DFT results

DFT-r2SCAN predicts that tetragonal gadolinium niobate (remark: has imaginary modes) has a softest phonon mode frequency (negative if unstable) of -13 cm^-1, a high-frequency edge of the phonon DOS of 819 cm^-1 and an ω_LO,max at Γ of 812 cm^-1.

DFT-r2SCAN gives Zn3In2O6 (space group R3m) (remark: has imaginary modes) a softest phonon mode frequency (negative if unstable) of -45 cm^-1, a high-frequency edge of the phonon DOS of 762 cm^-1 and an ω_LO,max at Γ of 742 cm^-1.

DFT-r2SCAN gives trigonal bismuth scandium vanadium oxide BiScV2O8 (space group P-3m1, #164) (remark: has imaginary modes) a softest phonon mode frequency (negative if unstable) of -80 cm^-1, a high-frequency edge of the phonon DOS of 1001 cm^-1 and an ω_LO,max at Γ of 1001 cm^-1.

DFT-r2SCAN predicts that Ca3P6O6N8 (space group P-3) (remark: has imaginary modes) has a softest phonon mode frequency (negative if unstable) of -21 cm^-1, a high-frequency edge of the phonon DOS of 1281 cm^-1 and an ω_LO,max at Γ of 1281 cm^-1.